Simulation summary

Formula & Space group & Method & Result \\
\hline
Fe₃CoNi₈ & P2/m & DFT-PBE & conventional cell volume 133.4 Å³; number of atoms in the cell 12 \\
C54-TiSi₂ & - & DFT-PBE & conventional cell volume (Z = 8) 340.0 Å³ \\
MgYGaO₄ & Imma & DFT-PBEsol & cell volume V (Z = 4) 335.9 Å³ \\
LuBiO₄ & C2/c & r2SCAN+D4 & volume of the conventional unit cell (Z = 4) 302.7 Å³; volume per atom 12.61 Å³ \\
TiTaN & Cmmm & DFT-PBE & volume of the conventional unit cell (Z = 4) 156.1 Å³; volume per atom 13.01 Å³ \\
Ti4SiN3 & P-3m1 & DFT-r2SCAN & conventional cell volume (Z = 2) 174.2 Å³ \\
Mg₂AlB₆ & R3̄m & DFT-r2SCAN & cell volume V (hexagonal axes) 244.0 Å³; number of atoms in the cell 27 \\
SrLuCuSe₃ & Cmcm & DFT-HSE06 & volume of the unit cell (Z = 4) 575.7 Å³ \\
NbMoN2 & P-3m1 & SevenNet-l3i5 (machine-learned potential) & unit-cell volume 43.46 Å³; number of atoms in the cell 4 \\
AgCl & P63/mmc & rev-vdW-DF2 & unit-cell volume (Z = 2) 100.8 Å³ \\
GaAlSbAs & Pmm2 & PBEsol+D3(BJ) & cell volume 100.3 Å³; number of atoms in the cell 4; volume per atom 25.09 Å³ \\
Mg2SiO4 & Fd-3m & DFT-PBEsol & unit cell volume 526.9 Å³; number of atoms in the cell 56 \\
GeBiSbTe₄ & R3m & rev-vdW-DF2 & unit-cell volume (hexagonal axes, Z = 3) 669.8 Å³ \\
Mn3Pd2Pt3 & Cmmm & DFT-r2SCAN & conventional cell volume 237.6 Å³; number of formula units Z 2; volume per atom 14.85 Å³ \\
Fe₃Co₉Al₄ & Pm3̄m & DFT-r2SCAN & volume of the conventional unit cell (Z = 1) 182.4 Å³ \\
Hg₂Be₃S₃Te₂ & R3m & MACE-MPA-0 (machine-learned potential) & cell volume V (hexagonal axes) 660.6 Å³; number of atoms in the cell 30 \\